{"formula": "(001)-oriented orthorhombic Ba2ZrF8 surface", "sg": "Pnma", "case": "terminated by 2 F over F", "xc": "DFT-r2SCAN", "surface energy [J/m^2]": 0.6}
{"formula": "LiAsO3", "sg": "C2/c", "case": "(100) surface, ending in half a plane of Li over O", "xc": "DFT-r2SCAN", "surface energy [J/m^2]": 0.6}
{"formula": "(010)-oriented monoclinic AgSn2Sb3 surface", "sg": "Cc", "case": "terminated by a half-occupied layer of Sn2Sb2 over AgSnSb2", "xc": "r2SCAN+rVV10", "surface energy [J/m^2]": 0.7}
{"formula": "(100)-oriented cubic LiTiCoGe surface", "sg": "F-43m", "case": "no spin", "xc": "DFT-r2SCAN", "remark": "may be polar", "surface energy [J/m^2]": 2.1}
{"formula": "(001)-oriented tetragonal Sr2CoScAsO3 surface", "sg": "P4/nmm", "case": "terminated by O over Sr", "xc": "DFT-r2SCAN", "surface energy [J/m^2]": 0.9}
{"formula": "(100)-oriented orthorhombic Fe3Ir surface", "sg": "Pmmn", "case": "8.0 Å film", "xc": "HISS", "remark": "doubtful: it includes the strain energy of another functional's geometry", "surface energy [J/m^2]": 1.1}
{"formula": "(100)-oriented alpha′-Ga2S3 surface", "sg": "Cc", "xc": "DFT-r2SCAN", "remark": "may be polar", "surface energy [J/m^2]": 0.6}
{"formula": "(100)-oriented tetragonal TiSiSb surface", "sg": "P4/nmm", "case": "5.4 Å film", "xc": "DFT-r2SCAN", "surface energy [J/m^2]": 1.5}
{"formula": "Cs12Ag6Bi5ICl36", "sg": "C2/m", "case": "(20-1) surface", "xc": "DFT-r2SCAN", "remark": "may be polar", "surface energy [J/m^2]": 0.2}
{"formula": "(110)-oriented tetragonal Li4TaO5 surface", "sg": "I4/m", "case": "terminated by Li over O", "xc": "DFT-r2SCAN", "surface energy [J/m^2]": 0.5}
{"formula": "(01-12)-oriented trigonal Th2COTe surface", "sg": "P3m1", "xc": "r2SCAN+rVV10", "surface energy [J/m^2]": 1.1}
{"formula": "(10-1)-oriented monoclinic BiInS3 surface", "sg": "P21/m", "xc": "r2SCAN+rVV10", "surface energy [J/m^2]": 0.4}
{"formula": "MgSiAsP", "sg": "Cc", "case": "(20-1) surface", "xc": "DFT-r2SCAN", "surface energy [J/m^2]": 0.8}
{"formula": "(110)-oriented tetragonal NbNiAl2 surface", "sg": "P4/mmm", "case": "4.0 Å film", "xc": "BLYP", "remark": "doubtful: it includes the strain energy of another functional's geometry", "surface energy [J/m^2]": 1.1}
{"formula": "(100)-oriented orthorhombic NbNi2 surface", "sg": "Cmcm", "case": "7.8 Å film", "xc": "DFT-PBEsol", "surface energy [J/m^2]": 2.7}
{"formula": "(311)-oriented cubic CuTe surface", "sg": "Fm-3m", "xc": "r2SCAN+rVV10", "surface energy [J/m^2]": 0.3}
{"formula": "(010)-oriented orthorhombic Mg3Ga2Al surface", "sg": "Ibam", "case": "14.2 Å film", "xc": "PET-OMat-S (machine-learned potential)", "surface energy [J/m^2]": 0.6}
{"formula": "(001)-oriented tetragonal Sr2RhN surface", "sg": "P4/mmm", "case": "terminated by a half-occupied layer of Rh over Sr2N", "xc": "r2SCAN+rVV10", "surface energy [J/m^2]": 1.2}
{"formula": "(120)-oriented orthorhombic PF3 surface", "sg": "Pnma", "xc": "r2SCAN+rVV10", "surface energy [J/m^2]": 0.1}
{"formula": "(001)-oriented orthorhombic La6Si7Br3 surface", "sg": "Pmmn", "case": "terminated by Br over 2 Br, 2 La and Si", "xc": "DFT-r2SCAN", "surface energy [J/m^2]": 0.6}
{"formula": "(100)-oriented tetragonal TaW4 surface", "sg": "I4/m", "case": "10.7 Å film", "xc": "PET-OMat-S (machine-learned potential)", "surface energy [J/m^2]": 3.4}
{"formula": "(100)-oriented tetragonal CsKS surface", "sg": "P4/nmm", "case": "12.6 Å film", "xc": "DFT-HSE06", "surface energy [J/m^2]": 0.2}
{"formula": "(11-20)-oriented rhombohedral ScInS3 surface", "sg": "R3c", "xc": "DFT-r2SCAN", "surface energy [J/m^2]": 0.7}
{"formula": "Ca2PdZn2", "sg": "Immm", "case": "(013) surface", "xc": "DFT-r2SCAN", "surface energy [J/m^2]": 0.8}
{"formula": "(11-20)-oriented trigonal ZnS surface", "sg": "P3m1", "case": "terminated by ZnS over ZnS", "xc": "DFT-r2SCAN", "surface energy [J/m^2]": 0.5}
{"formula": "(210)-oriented cubic Y3CBi surface", "sg": "Pm-3m", "xc": "DFT-r2SCAN", "surface energy [J/m^2]": 1.0}
{"formula": "(221)-oriented orthorhombic Re3HSe4 surface", "sg": "Cmcm", "xc": "r2SCAN+rVV10", "surface energy [J/m^2]": 0.5}
{"formula": "(331)-oriented fluorite CaF2 surface", "xc": "DFT-r2SCAN", "surface energy [J/m^2]": 0.7, "measured": "CaF2 (fluorite, Fm-3m): surface energy = 0.45 J/m² (controlled cleavage)"}
{"formula": "(101)-oriented α-AgSbS2 surface", "sg": "C2/c", "xc": "r2SCAN+rVV10", "surface energy [J/m^2]": 0.4}
{"formula": "Be2Sc3O2N3", "sg": "Cmc21", "case": "(100) surface", "xc": "DFT-r2SCAN", "surface energy [J/m^2]": 1.0}
{"formula": "(11-1)-oriented monoclinic CuSn2As3 surface", "sg": "Cc", "xc": "r2SCAN+rVV10", "surface energy [J/m^2]": 0.7}
{"formula": "(210)-oriented orthorhombic IrAl2 surface", "sg": "Pnma", "xc": "DFT-r2SCAN", "surface energy [J/m^2]": 1.8}